marshite (CuI) was studied in N12, where its unit cell volume equals 217.2 Å³ and its number of formula units Z equals 4. Within r2SCAN+rVV10, triclinic C8H7NdO9 (P-1) is found to have a cell volume V (50 atoms) of 474.5 Å³ and a volume per atom of 9.490 Å³. orthorhombic PtAuZn2 (Pmmm) was studied in r2SCAN meta-GGA, where its unit cell volume (Z = 1) equals 59.44 Å³. Within revPBE, L12 CrPt3 (Pm-3m) is found to have a unit cell volume of 60.84 Å³, a number of formula units Z of 1 and a volume per atom of 15.21 Å³. Within MACE-MPA-0 (machine-learned potential), A15 Zr3Sn (Pm-3n) is found to have a cell volume (8 atoms) of 175.2 Å³. tetragonal Zr2Ti2SbAs (I4mm) was studied in r2SCAN meta-GGA, where its unit cell volume equals 229.7 Å³ and its number of formula units Z equals 2. Within DFT (PBEsol), CrWO4 (P-1) is found to have a volume of the conventional unit cell of 123.4 Å³, a number of formula units Z of 2 and a volume per atom of 10.28 Å³. Within MACE-MPA-0 (machine-learned potential), orthorhombic Ag12In3Au (Fmm2) is found to have a volume of the unit cell (64 atoms) of 1199 Å³. monoclinic TaPtSe4 (P2/m) was studied in optB88-vdW, where its volume of the conventional unit cell (Z = 1) equals 141.8 Å³ and its volume per atom equals 23.63 Å³. cubic Li2MgSi (F-43m) was studied in PET-OMat-S (machine-learned potential), where its conventional cell volume (16 atoms) equals 257.2 Å³. Within r2SCAN meta-GGA, Sr3GeO (Pnma) is found to have a cell volume V of 515.8 Å³ and a number of formula units Z of 4. Within rev-vdW-DF2, monazite LaPO4 is found to have a cell volume V of 307.9 Å³ and a number of atoms in the cell of 24. Within r2SCAN meta-GGA, tetragonal Ba2GaO3Br (P4/nmm) is found to have a volume of the unit cell of 264.4 Å³ and a number of atoms in the cell of 14. Within r2SCAN meta-GGA, monoclinic Cu2Zr2O5 (P21/c) is found to have a unit cell volume (Z = 8) of 973.4 Å³. tetragonal Pb2ZrSnO6 (P4mm) was studied in PET-OMAD-S (machine-learned potential), where its unit cell volume equals 140.3 Å³, its number of formula units Z equals 1 and its volume per atom equals 14.03 Å³. orthorhombic LiMnPO4 (Cmcm) was studied in r2SCAN+U, where its volume of the conventional unit cell (28 atoms) equals 292.0 Å³. Within DFT-LDA, hexagonal Ca (P63/mmc) is found to have a cell volume V of 152.5 Å³ and a number of atoms in the cell of 4. Within DFT (PBEsol), rhombohedral LiCo2IO6 (R3) is found to have a volume of the conventional unit cell (hexagonal axes, 30 atoms) of 289.9 Å³ and a volume per atom of 9.664 Å³. tetragonal Ba2FeNbO6 (P4/mmm) was studied in DFT (PBE) (remark: not the ground state), where its unit cell volume equals 138.2 Å³ and its number of formula units Z equals 1. Within PBEsol+D3, tetragonal CsRbSr2Bi2 (P4mm) is found to have a cell volume of 277.9 Å³ and a number of formula units Z of 1. Within r2SCAN+D3(BJ), tetragonal Ba4AsP (P4/mmm) is found to have a unit cell volume (6 atoms) of 229.5 Å³. Within MACE-MPA-0 (machine-learned potential), tetragonal BaCo2As2 (I4/mmm) is found to have a volume of the unit cell of 202.2 Å³ and a number of atoms in the cell of 10. TaWMo2C4 (Pmm2) was studied in r2SCAN meta-GGA, where its unit cell volume (8 atoms) equals 85.07 Å³. Within r2SCAN meta-GGA, rhombohedral LaHfN2 (R-3m) is found to have a conventional cell volume (hexagonal axes) of 171.5 Å³, a number of formula units Z of 3 and a volume per atom of 14.29 Å³. tetragonal SrPtCuGa2 (P4/nmm) was studied in r2SCAN+D3(BJ)-ATM, where its cell volume equals 191.3 Å³ and its number of atoms in the cell equals 10. hexagonal In2W2N3 (P-6m2) was studied in r2SCAN+rVV10, where its volume of the conventional unit cell equals 94.36 Å³ and its number of formula units Z equals 1. cubic Be2C (Fm-3m) was studied in PBE0, where its cell volume (12 atoms) equals 79.80 Å³. monoclinic Pd4Cd4Bi (C2/m) was studied in r2SCAN meta-GGA, where its unit cell volume equals 330.5 Å³ and its number of formula units Z equals 2. Within DFT (PBEsol), monoclinic AgCu (P21/m) is found to have a volume of the unit cell of 113.0 Å³, a number of atoms in the cell of 8 and a volume per atom of 14.13 Å³. Within r2SCAN meta-GGA, CoGa4Al (I4/mcm) is found to have a unit cell volume of 368.2 Å³, a number of formula units Z of 4 and a volume per atom of 15.34 Å³. C15 YFe2 (Fd-3m) was studied in DFT (PBEsol), where its unit cell volume (Z = 8) equals 361.4 Å³. Within DFT (PBE), rhombohedral MgPt (R-3m) is found to have a unit cell volume (hexagonal axes) of 99.76 Å³ and a number of formula units Z of 3.